Calculated properties

According to r²SCAN+rVV10, Bi2 O5 Ru1 [Pnma] has a ΔH_f of -1.16 eV/atom.
According to PET-OMat-S (machine-learned potential), Nb1 Ta2 W4 [R3̄m] has a ΔH_f of -0.07 eV/atom.
According to r²SCAN+U, NaBa3MoO6 [C2/c] has a ΔH_f of -2.65 eV/atom.
At the SevenNet-l3i5 (machine-learned potential) level, C1 Sn1 [Imm2] (remark: doubtful: it includes the strain energy of another functional's geometry) shows a ΔH_f of 1.43 eV/atom.
According to r²SCAN+rVV10, ordered Co₃Al₂.₅Ga₁.₅ [Pm] (ordered, space group Pm, 75% unlike pairs) (remark: doubtful: it includes the strain energy of another functional's geometry) has a ΔH_f of -0.33 eV/atom.
At the r²SCAN level, Sc6Ir5Ga [Immm] shows a ΔH_f of -1.04 eV/atom.
At the GGA-PBE level, GdScO3 [Pnma] shows a ΔH_f of -3.50 eV/atom.
At the r²SCAN level, Zr2Co2Ge2C [C2/m] shows a ΔH_f of -0.56 eV/atom.
According to PET-MAD-S 1.6 (machine-learned potential), Ba1 Cd1 Zn2 [R3m] has a ΔH_f of -0.22 eV/atom.
At the PET-MAD-S 1.6 (machine-learned potential) level, Ag1 F4 La1 [P4/mmm] shows a ΔH_f of -3.35 eV/atom.
According to MACE-MPA-0+D3(BJ) (machine-learned potential), Hg1 Mg5 S4 Te2 [P3m1] has a ΔH_f of -1.01 eV/atom.
At the r²SCAN level, Au2 In4 Pr1 [Pnma] shows a ΔH_f of -0.54 eV/atom.